DFT results

We ran r2SCAN+rVV10 on LiBaCeTe3 [Cmcm] and found that its energy above hull (E_hull) is 0.0 meV/atom, its cohesive energy (E_coh) is 4.36 eV atom⁻¹, its theoretical density is 5.45 g/cm³ and its formation energy with SOC is -1.735 eV atom⁻¹. When PuBaRbO4 [I4mm, tetragonal] is calculated with r2SCAN, the energy above hull (E_hull) is 0.0 meV/atom, the cohesive energy (E_coh) is 5.34 eV atom⁻¹, the theoretical density is 6.79 g/cm³ and the formation energy with SOC is -2.896 eV atom⁻¹. When PrErCu2O2S2 [P4mm] is calculated with r2SCAN (remark: 4f levels left out), the energy above hull (E_hull) is 33 meV/atom and the theoretical density is 7.03 g/cm³. When 27H-SiC [P3m1] is calculated with r2SCAN, the energy above hull (E_hull) is 0.0 meV/atom, the cohesive energy (E_coh) is 6.44 eV atom⁻¹ and the theoretical density is 3.22 g/cm³. Experimentally, SiC (phase not stated) has a density of 3.22 g/cm³ (true density). Experimentally, SiC (zincblende, F-43m) has a cohesive energy of 6.37 eV per atom. When C18H4Cl4N4S4 [P-1, triclinic] is calculated with r2SCAN+rVV10, the energy above hull (E_hull) is 263 meV/atom, the cohesive energy (E_coh) is 5.35 eV atom⁻¹ and the theoretical density is 2.00 g/cm³. We ran r2SCAN on Mg30CdZnO32 [P4/mmm] and found that its energy above hull (E_hull) is 17 meV/atom, its cohesive energy (E_coh) is 5.12 eV atom⁻¹ and its theoretical density is 3.90 g/cm³. We ran r2SCAN on WTlAsO6 [Ima2, orthorhombic] and found that its energy above hull (E_hull) is 9 meV/atom, its cohesive energy (E_coh) is 5.04 eV atom⁻¹, its theoretical density is 7.65 g/cm³ and its formation energy with SOC is -1.685 eV atom⁻¹. We ran r2SCAN on CdPbK2O4 [P2/m, monoclinic] and found that its energy above hull (E_hull) is 0.0 meV/atom, its cohesive energy (E_coh) is 3.50 eV atom⁻¹, its theoretical density is 6.22 g/cm³ and its formation energy with SOC is -1.355 eV atom⁻¹. When CsSrCdF6 [Imma] is calculated with r2SCAN, the energy above hull (E_hull) is 67 meV/atom, the cohesive energy (E_coh) is 3.85 eV atom⁻¹ and the theoretical density is 4.36 g/cm³. When Ca3Sr2Ba6 [C2/m, monoclinic] is calculated with r2SCAN, the energy above hull (E_hull) is 65 meV/atom, the cohesive energy (E_coh) is 1.96 eV atom⁻¹ and the theoretical density is 2.86 g/cm³. We ran r2SCAN on Al2Cd3Si3O12 garnet and found that its energy above hull (E_hull) is 0.0 meV/atom, its cohesive energy (E_coh) is 5.55 eV atom⁻¹ and its theoretical density is 5.36 g/cm³. We ran r2SCAN on RbK3O2 [P-4m2] and found that its energy above hull (E_hull) is 9 meV/atom, its cohesive energy (E_coh) is 2.63 eV atom⁻¹ and its theoretical density is 2.88 g/cm³. When KF·4H2O [P2_1/c, monoclinic] is calculated with r2SCAN+rVV10, the energy above hull (E_hull) is 0.0 meV/atom, the cohesive energy (E_coh) is 3.62 eV atom⁻¹ and the theoretical density is 1.51 g/cm³. As measured, KF·4H2O (P21/c) has a density of 1.455 g/cm³ (291 K). We ran r2SCAN+U on h-InMnO3 [P6_3cm, hexagonal] and found that its energy above hull (E_hull) is 0.0 meV/atom and its theoretical density is 6.25 g/cm³. We ran r2SCAN+U on TiLiSi2O6 [C2/c, monoclinic] and found that its energy above hull (E_hull) is 0.0 meV/atom and its theoretical density is 3.21 g/cm³. When MnF3·3H2O [P2_1/c, monoclinic] is calculated with r2SCAN+U+rVV10, the energy above hull (E_hull) is 0.0 meV/atom and the theoretical density is 2.29 g/cm³. As measured, MnF3(H2O)3 (NiSnCl6(H2O)6 (I6_1) type, R-3) has a density of 2.114 g/cm³ (powder, X-ray density). When Ruddlesden–Popper Ti2Nd2O5S2 is calculated with r2SCAN (remark: 4f levels left out), the energy above hull (E_hull) is 0.0 meV/atom and the theoretical density is 5.09 g/cm³. We ran r2SCAN on half-Heusler NiErSb (remark: 4f levels left out) and found that its energy above hull (E_hull) is 0.0 meV/atom, its theoretical density is 9.38 g/cm³ and its formation energy with SOC is -1.013 eV atom⁻¹. We ran r2SCAN on HfSr6O8 [Fm-3m, cubic] and found that its energy above hull (E_hull) is 24 meV/atom, its cohesive energy (E_coh) is 5.83 eV atom⁻¹, its theoretical density is 5.31 g/cm³ and its formation energy with SOC is -3.176 eV atom⁻¹. We ran r2SCAN+rVV10 on ScK3Sb2Se6 [C2/m, monoclinic] and found that its energy above hull (E_hull) is 13 meV/atom, its cohesive energy (E_coh) is 3.56 eV atom⁻¹, its theoretical density is 4.38 g/cm³ and its formation energy with SOC is -1.154 eV atom⁻¹. We ran r2SCAN on Cu2RaS2 [I4/mmm, tetragonal] and found that its energy above hull (E_hull) is 36 meV/atom, its cohesive energy (E_coh) is 4.08 eV atom⁻¹, its theoretical density is 6.94 g/cm³ and its formation energy with SOC is -1.051 eV atom⁻¹. We ran r2SCAN+rVV10 on ReTl2Cl4F2 [C2/m, monoclinic] and found that its energy above hull (E_hull) is 27 meV/atom, its cohesive energy (E_coh) is 3.69 eV atom⁻¹, its theoretical density is 6.31 g/cm³ and its formation energy with SOC is -1.447 eV atom⁻¹. When Ga2ZnTe2Se2 [P1, triclinic] is calculated with r2SCAN+rVV10, the energy above hull (E_hull) is 15 meV/atom, the cohesive energy (E_coh) is 3.18 eV atom⁻¹, the theoretical density is 5.45 g/cm³ and the formation energy with SOC is -0.584 eV atom⁻¹. When RhEuF6 [P-1, triclinic] is calculated with r2SCAN, the energy above hull (E_hull) is 56 meV/atom, the cohesive energy (E_coh) is 4.46 eV atom⁻¹ and the theoretical density is 5.16 g/cm³.